At the PBEsol level, CrH₂ in Pnma, #62 shows a unit cell volume (12 atoms) of 63.36 Å³.
At the PBE level, GaSc₂Y₂N₅ in C2/m, #12 shows a unit-cell volume of 254.6 Å³, a number of atoms in the cell of 20 and a volume per atom of 12.73 Å³.
According to rSCAN, MoRu3Ge2 in P4/mmm has a unit cell volume of 83.40 Å³, a number of atoms in the cell of 6 and a volume per atom of 13.90 Å³.
At the r2SCAN level, GaY₃S₂ in Immm, #71 shows a unit cell volume of 272.5 Å³ and a number of atoms in the cell of 12.
According to PET-OMAD-S+D3(BJ) (machine-learned potential), Si2Ge3C3 in Cm has a cell volume of 212.7 Å³ and a number of formula units Z of 2.
According to PBE, AlScO₃ in I4/mcm, #140 has a unit-cell volume (20 atoms) of 192.2 Å³.
At the rVV10 level, C₄Te₆ in P2₁/c, #14 shows a unit cell volume (Z = 2) of 553.2 Å³.
At the PBEsol level, Sn₂Rh in Fm3̄m, #225 shows a unit-cell volume (Z = 4) of 252.4 Å³ and a volume per atom of 21.03 Å³.
According to r2SCAN+rVV10, CeCs₂Br₄Cl₂ in C2/m, #12 has a volume of the unit cell (Z = 2) of 630.2 Å³.
At the r2SCAN level, Mg2SbN3 in P42/mnm shows a volume of the unit cell of 337.9 Å³ and a number of formula units Z of 4.
According to PBEsol, costibite CoSbS has a unit cell volume of 98.62 Å³ and a number of atoms in the cell of 6.
At the PET-OMat-S (machine-learned potential) level, Zn₂Ag₄Ge in Cmmm, #65 shows a conventional cell volume of 250.9 Å³, a number of formula units Z of 2 and a volume per atom of 17.92 Å³.